- orthorhombic LaAm$_3$N$_4$ in Cmmm, orthorhombic: r²SCAN states at the Fermi level 0.58 per eV per atom
- tetragonal MgCuAgAu in P4/nmm, tetragonal: r²SCAN formation energy -0.24 eV/atom
- SiO$_2$(101) [P4$_1$2$_1$2] with a Cu$_3$Sn(100) overlayer: r2SCAN+rVV10 shortest distance across 2.03 Å
- monoclinic C$_{12}$H$_8$Cl$_2$MnN$_4$ in P2$_1$/c, monoclinic: r2SCAN+rVV10 elastic constant (C44) 7.7 GPa, elastic constant (C55) 3.8 GPa, elastic constant (C66) 2.0 GPa, elastic constant (C15) -0.3 GPa, elastic constant (C25) -1.5 GPa, elastic constant (C35) 3.3 GPa
- FeCo(110) with a CaF$_2$(110) overlayer: r2SCAN+rVV10 (remark: this method missed its lab check) static permittivity of the film along the normal 6.93
- monoclinic AcCuIO$_6$ in C2, monoclinic: r²SCAN site moments (Cu) 0.69 μB
- tetragonal Np$_2$O$_2$IBr in P4mm, tetragonal: r2SCAN+rVV10 energy above hull 0.0 meV/atom, cohesive energy 5.90 eV/atom, density 8.70 g/cm³, formation energy with spin-orbit coupling -2.743 eV/atom
- CdAs2 in I4122, temperature: 300, bands: hse06, carriers: holes, doping: 19: r2SCAN's bands fitted to HSE06's (with spin-orbit coupling) band gap of the bands used, in HSE06 with spin-orbit coupling 0.93 eV
- monoclinic NiPd$_2$Sn$_4$ in Cm, monoclinic, -1.5% (010) biaxial strain: r²SCAN density of states within about 0.2 eV of the Fermi level 0.367 states/eV per atom, energy relative to the unstrained cell 3.998 meV/atom, mean in-plane stress, positive in tension -2.239 GPa
- trigonal RbMgBiCl$_6$ in P312, trigonal: SCAN volume 31.9 Å³/atom
- Ca$_3$VN$_3$(100) with a CaMnO$_3$(010) overlayer: r2SCAN+rVV10 work of separation 2.72 J/m², shortest distance across 1.95 Å, interface dipole 4.13 eV
- Sn(100) on TaN-ended TaN(11−21) (ε-TaN structure): r2SCAN+rVV10 work of separation 1.79 J/m², work of adhesion (at most twice the metal's surface energy) 1.19 J/m², contact angle 0 degrees, spacing 2.51 Å